Computed values

Sc5GeTe4 (I4/m, no. 87), (100) slab, 9.1 Å thick film | HSE03 | electronic density of states near the Fermi level (within about 0.2 eV) 0.510 states/eV per atom
barium calcium gold silicide (BaCaAuSi3) (Fmmm, no. 69) | r2SCAN | mean atomic volume 24.0 Å³ per atom
V6CoPd intermetallic (Pm-3, no. 200) | PBEsol | electronic density of states near the Fermi level (within about 0.2 eV) 1.270 states/eV per atom | Hill shear modulus 101.6 GPa | VRH Young's modulus 264.5 GPa | elastic tensor component C11 403.8 GPa | elastic tensor component C12 131.4 GPa | elastic tensor component C44 83.38 GPa
Ca4GeS5 (I4, no. 79) | r2SCAN | Fröhlich α (holes) 4.13 | hole-polaron binding energy Eb 119 meV | effective LO phonon energy ħω_LO 27 meV
strontium calcium telluride (Sr5CaTe6) (C2/m, no. 12), p-type transport | r2SCAN with spin–orbit coupling | S at carrier concentration 1e+18 cm⁻³ and T = 300 K 462 μV K⁻¹ | S at carrier concentration 1e+19 cm⁻³ and T = 300 K 268 μV K⁻¹ | S at carrier concentration 1e+20 cm⁻³ and T = 300 K 103 μV K⁻¹ | S at carrier concentration 1e+21 cm⁻³ and T = 300 K 29 μV K⁻¹
Ti4C3 (R-3m) | r2SCAN | Ti 3d partial density of states at the Fermi level per eV per Ti atom 0.57 | C 2p partial density of states at the Fermi level per eV per C atom 0.054
Hf2NbPt (P4/mmm) | r2SCAN (remark: metallic, and in good metals electrons carry most of the heat) | Pugh ratio (K/G) 3.20 | P-wave velocity VP 4.03 km/s | shear sound velocity 1.89 km/s | Debye velocity 2.13 km/s | T_Debye 239 K | lower limit of lattice thermal conductivity 0.62 W/m-K
barium thallium niobium oxide (Ba2TlNbO6) (Fm-3m, no. 225) | r2SCAN (remark: without LO-TO splitting) | maximum zone-center phonon frequency (no LO-TO splitting) 787 1/cm
Fm-3m CaSe (100) on top of P6_3mc BeO (10-10) | r2SCAN+rVV10 with HSE06 band edges | ΔEv (CaSe relative to BeO) 2.92 eV | ΔEc (CaSe relative to BeO) -3.83 eV
monoclinic ZnSiO3 pyroxene, N_O center, frac. coords [0.14, 0.47, 0.47], Wyckoff symbol 8f | r2SCAN with HSE06 band edges | zero-phonon line (ZPL) for electron capture at q = 0 3.19 eV | relaxation energy for electron capture in charge state 0 1.28 eV | ⟨ħω⟩ (e⁻ capture, initial q = 0) 81 meV | Huang–Rhys factor (lower bound) for electron capture in the 0 charge state 15.8 | classical barrier height Eb for radiationless electron capture at defect charge 0 0.71 eV | emission peak energy for radiative electron capture in charge state 0 1.91 eV
Mg2AsN3 (Cmc2_1, no. 36), p-type transport | r2SCAN with spin–orbit coupling | S at carrier concentration 1e+18 cm⁻³ and T = 600 K 742 μV K⁻¹ | S at carrier concentration 1e+19 cm⁻³ and T = 600 K 544 μV K⁻¹ | S at carrier concentration 1e+20 cm⁻³ and T = 600 K 348 μV K⁻¹ | S at carrier concentration 1e+21 cm⁻³ and T = 600 K 172 μV K⁻¹
Ti6CoNi intermetallic (I4/mmm, no. 139) | r2SCAN with spin–orbit coupling | Co orbital moment for magnetization along the c axis 0.040 μB | Ni orbital moment for magnetization along the c axis 0.004 μB | mL(Co) with spins along the a direction 0.040 μB | mL(Ni) with spins along the a direction 0.019 μB
vanadium boride (VB) (Pnma, no. 62) | r2SCAN | heat of formation -0.91 eV/atom [experiment: VB (Cmcm): formation enthalpy -33.1 kcal/mol (298 K)]
C (Fd-3m), Ge on C's site next to interstitial H | HSE06 | association energy ((Ge_C–H_i) (q = +1) from Ge_C (q = 0) + H_i (q = +1), energy released on pairing) 0.27 eV | association energy ((Ge_C–H_i) (q = -1) from Ge_C (q = 0) + H_i (q = -1), energy released on pairing) -0.32 eV
rubidium yttrium sulfide (RbYS2) (P6_3/mmc, no. 194), biaxial ε∥ = +1.5%, (10-10) plane | PBEsol | frequency of the lowest Γ-point optical mode (negative values denote imaginary frequencies) 44.05 1/cm
Ta2MnPd9 intermetallic (P4/mmm, no. 123) | r2SCAN | mean atomic volume 15.1 Å³ per atom
Mg2CdZnO4 (P3m1), -1.2% biaxial strain in the (0001) plane | HSE06 | calculated min. direct gap 2.214 eV | reciprocal of the direction-averaged inverse hole effective mass 1.231 m_0
calcium zirconium tantalum nitride (Ca3Zr2TaN6) (C2/m, no. 12) | r2SCAN | ε1 at 633 nm 4.8 | imaginary dielectric function ε2(633 nm) 0.27
thallium lead bromide (Tl6PbBr8) (R-3, no. 148) | r2SCAN+rVV10 | net spin moment 0.00 μ_B/atom
BaScPt2Ga2 intermetallic (P-3m1, no. 164) | r2SCAN | Fermi-level density of states g(EF) in the presence of SOC 0.47 per eV per atom
Co7Pt intermetallic (Fmm2, no. 42), lattice fixed to that of Ru7Pt | LDA | calculated energy gap 0.00 eV
GdBi2O4Br (P4/mmm, no. 123), absolute temperature 300 K | r2SCAN | median free path ℓ of the phonons that carry heat 38 nm | median heat-carrier speed 2.0 km/s | median lifetime of heat-carrying phonons 17 ps
CrGa2Al8 (C2/m) | r2SCAN | ρ × λ (worst axis) 18.9 ×10⁻¹⁶ Ω m²
yttrium scandium gold antimonide (YSc2Au3Sb4) (I-42d, no. 122), temperature: 300 | derived from AMSET without the carriers' screening of phonons (r2SCAN's bands fitted to HSE06's, with spin-orbit coupling), and from the phonons' Boltzmann equation (r2SCAN+rVV10) | figure of merit zT at 600 K and optimal hole doping, with κl scaled from its 300 K value 2.63